Calculated properties

Crystal	Symmetry	Theory	Remark	Result
CoNiO2	P4/mmm	PBEsol	not the ground state	volume of the unit cell (4 atoms) 35.29 Å³
Pt4Ni	C2/m	optPBE-vdW	-	unit cell volume 150.8 Å³; number of atoms in the cell 10
Ti3Nb	Pmmn	PBEsol	-	volume of the conventional unit cell (8 atoms) 134.3 Å³; volume per atom 16.79 Å³
CaPd9Hg2	I4/mmm	r2SCAN	-	unit-cell volume 394.3 Å³; number of formula units Z 2; volume per atom 16.43 Å³